Computed values

Calculations on tetragonal HgSr4F10 (I4/m, #87) with r2SCAN shifted to the HSE06 gap yield a direct absorption onset at α = 1 μm⁻¹ of 6.40 eV, a theoretical absorption onset relative to the band gap of 0.68 eV, a direct absorption onset at α = 10 μm⁻¹ of 6.61 eV, an optical absorption coefficient for vertical transitions at a wavelength of 589 nm of 0.00 per μm and a maximum theoretical PV efficiency for a 0.5-micrometer-thick absorber (direct absorption only) of 0.0 %.